First-principles data

DFT-PBEsol gives orthorhombic Fe3CoNi (space group Cmcm, no. 63) an electronic density of states near the Fermi level (within about 0.4 eV) of 1.139 states/eV per atom, a spin polarisation near the Fermi level of -34.74 %, a polycrystalline shear modulus in the Voigt-Reuss-Hill approximation of 65.64 GPa, an isotropic Young's modulus in the Voigt–Reuss–Hill (VRH) scheme of 177.5 GPa, a maximum zone-centre vibrational frequency of the computational cell of 320.4 cm-1 and a maximum site-projected spin moment of 2.561 μB.